Computed values

At the r2SCAN+U level, monoclinic Cu₃Fe₂(SeO₃)₆ [P2₁/c, monoclinic] shows a bulk modulus of 57 GPa.
At the r2SCAN level, tetragonal Sc₅Ir₄Ag [P4/mmm, tetragonal] shows a bulk modulus of 146 GPa.
At the r2SCAN level, tetragonal Cd₂TeSe [P4̄m2, tetragonal] shows a bulk modulus of 45 GPa.
At the r2SCAN level, hexagonal Ca₂AgZn₂P₃ [P6₃/mmc, hexagonal] shows a bulk modulus of 72 GPa.
At the r2SCAN level, A15 Mo₃Al [Pm3̄n, cubic] shows a bulk modulus of 236 GPa.
According to PET-MAD-S 1.6 (machine-learned potential), tetragonal W₈Pd [I4/mmm, tetragonal] has a bulk modulus of 250 GPa.
At the r2SCAN level, tetragonal SrCaFe₂As₂F₂ [P4mm, tetragonal] shows a bulk modulus of 69 GPa.
According to r2SCAN, tetragonal Ca₂YCu₂ [P4/mbm, tetragonal] has a bulk modulus of 44 GPa.